First-principles data

formula & system & theory & remark & E_form at the VBM (q = -1) [eV] & E_form at the VBM (q = -2) [eV] \\
\hline
wurtz-stannite copper zinc silicon sulfide & Zn vacancy, at the allowed chemical potentials that minimize its formation energy & r2SCAN with HSE06 band edges & further charges may be stable & 2.18 & 2.62 \\